Calculated properties

Calculations on cubic TiVRhGa intermetallic [F-43m] with r2SCAN+D3(BJ)-ATM yield a total spin moment of 3.00 μB per formula unit.
Calculations on tetragonal La2Mg3Os intermetallic [P4/mmm] with DFT (r2SCAN) yield a total spin moment of 0.00 μB per formula unit.
Calculations on orthorhombic Al4Ru2Co4WTi [Pmm2] with BEEF-vdW (remark: another spin order may be lower) yield a total spin moment of 1.69 μB per formula unit.
Calculations on monoclinic MnLiP2S6 [C2] with r2SCAN+rVV10 yield a total spin moment of 0.00 μB per formula unit.
Calculations on MnNi5 [C2/m] with DFT (r2SCAN) yield a total spin moment of 7.05 μB per formula unit.
With DFT (r2SCAN), we obtain for CeCrCoB6 [Imm2] (remark: the magnetic order is undecided) a total spin moment of 0.00 μB per formula unit.
Calculations on orthorhombic lanthanum silver oxide (La3AgO5) [Pbcm] with DFT (r2SCAN) yield a total spin moment of 0.00 μB per formula unit.
With DFT (PBEsol), we obtain for tetragonal barium titanium sulfide (Ba3Ti2S6) [I4/mmm] a total spin moment of 0.29 μB per formula unit.
Calculations on V5NiO9F3 [Cm] with DFT (r2SCAN) (remark: another spin order may be lower) yield a total spin moment of 7.99 μB per formula unit.
With vdW-DF2, we obtain for tetragonal Np2Pt2In intermetallic [P4/mbm] (remark: not the ground state) a total spin moment of 7.33 μB per formula unit.
Calculations on orthorhombic MgAcCsPoTe2 [Cmcm] with DFT (r2SCAN) yield a total spin moment of 0.00 μB per formula unit.
With DFT (r2SCAN), we obtain for tetragonal titanium nickel silicide (Ti6Ni17Si7) [I4mm] a total spin moment of 0.00 μB per formula unit.